Calculated properties

perturbation theory (r2SCAN) predicts that orthorhombic Li2MgSiS4 [Pmn2_1] has an electronic permittivity, as AMSET was given it of 3.9.

perturbation theory (r2SCAN) predicts that monoclinic CdTe3 [C2/c] (temperature: 600, bands: hse06, carriers: holes, doping: 19) has an electronic permittivity, as AMSET was given it of 30.7.

perturbation theory (r2SCAN) predicts that tetragonal Zn5In2Te8 [I-4m2] has an electronic permittivity, as AMSET was given it of 8.4.